Ti4ON3 [Pm-3m, #221]; DFT (r2SCAN); superconducting gap variation across the Fermi surface (r2SCAN, SOC-corrected where applicable) 46 %; defect-free London length λL calculated with r2SCAN, including the spin-orbit correction if any 38 nm; clean-limit coherence length (r2SCAN, with any SOC correction) 16 nm; λ⟨ω²⟩ (r2SCAN, with any SOC correction) 1257 meV²; Allen-Dynes logarithmic average frequency ωln (r2SCAN, any SOC correction included) 24.9 meV